With PBEsol, we obtain for the Ru-Ag compound RuAg₃ (P6̄m2, #187) (remark: doubtful; another spin order may be lower) a net moment of 0.59 μB/formula unit. Calculations on double perovskite Sr₂ScSbO₆ (P2₁/c, #14) with r2SCAN yield a net moment of 0.00 μB/formula unit. Calculations on calcium lanthanum palladium fluoride (Ca₁₀LaPd₁₀F₆₃) (P3, #143) with PBEsol yield a net moment of 0.00 μB/formula unit. Calculations on hafnium iron germanide (HfFeGe) (P6̄2m, #189) with PBEsol (remark: doubtful) yield a net moment of 0.2 μB/formula unit. Calculations on the Co-Ni-Al compound Co₂NiAl (P4/mmm, #123) with BEEF-vdW (remark: other calculations of this phase find no net moment) yield a net moment of 2.90 μB/formula unit. With r2SCAN, we obtain for Zr₄Ge₂Bi (Cmce, #64) a net moment of 0.00 μB/formula unit. Calculations on Ti₆ON₂ (P3̄1m, #162) with r2SCAN yield a net moment of 0.00 μB/formula unit. With r2SCAN, we obtain for NdMnSi (P4/nmm) (remark: 4f moments left out) a net moment of 0.00 μB/formula unit. With PBEsol+SOC, we obtain for the Mn-Co compound MnCo₃ (I4/mmm, #139) (remark: doubtful) a net moment of 0.03 μB/formula unit. Calculations on cesium gold iodide (CsAuI₂) (I4₁/amd, #141) with r2SCAN yield a net moment of 0.00 μB/formula unit. Calculations on potassium molybdenum oxide (KMo₂O₆) (P4/m, #83) with r2SCAN+U (remark: the magnetic order is undecided) yield a net moment of 0.32 μB/formula unit. Calculations on the Li-Zr-Pd compound LiZrPd₂ (P4/mmm, #123) with r2SCAN yield a net moment of 0.00 μB/formula unit.